Calculated properties

SrMoSbO₆ (P3̄1c, trigonal); r²SCAN+U; separation of the two highest valence bands in the VBM spin channel: 0.00 eV
ZnAuF6 (P21/c); r2SCAN meta-GGA; separation of the two highest valence bands in the VBM spin channel: 0.01 eV
ordered Rb₁.₅Na₀.₅NpTe₃ (C2/m, monoclinic); r²SCAN+rVV10; separation of the two highest valence bands in the VBM spin channel: 0.00 eV
GdBiO₂Br₂ (P4mm, tetragonal); r²SCAN+rVV10; separation of the two highest valence bands in the VBM spin channel: 0.00 eV
Li₃Ni₂OsO₆ (C2/m, monoclinic); r²SCAN+U; separation of the two highest valence bands in the VBM spin channel: 0.00 eV
Ba₂FeScO₅ (Cmc2₁, orthorhombic); r²SCAN+U; separation of the two highest valence bands in the VBM spin channel: 0.00 eV
PdCrSbO₆ (P4₂nm, tetragonal); r²SCAN+U; separation of the two highest valence bands in the VBM spin channel: 0.00 eV
Sr5Co2F16 (Ccce); r²SCAN+U; separation of the two highest valence bands in the VBM spin channel: 0.00 eV
Gd3IO8 (Cmcm); r2SCAN meta-GGA; separation of the two highest valence bands in the VBM spin channel: 0.00 eV
LiBa3Ru2O9 (Cmcm); r2SCAN meta-GGA; separation of the two highest valence bands in the VBM spin channel: 0.00 eV
Tl₃CeBr₆ (P2₁/c, monoclinic); r²SCAN+U; separation of the two highest valence bands in the VBM spin channel: 0.00 eV; energy separation between the spin-up and spin-down valence-band maxima: 0.95 eV
NiRhIO₆ (P3̄1c, trigonal); r2SCAN meta-GGA; separation of the two highest valence bands in the VBM spin channel: 0.01 eV
FeAl₂SnO₆ (P1, triclinic); r²SCAN+U; separation of the two highest valence bands in the VBM spin channel: 1.20 eV
RbPuTe₄ (P4/nbm, tetragonal); r²SCAN+rVV10; separation of the two highest valence bands in the VBM spin channel: 0.00 eV
Na₂Ru(OH)₆ (P3̄, trigonal); r²SCAN+rVV10; separation of the two highest valence bands in the VBM spin channel: 0.70 eV
NdTbBr₅ (P2₁/m, monoclinic); r²SCAN+rVV10; separation of the two highest valence bands in the VBM spin channel: 0.00 eV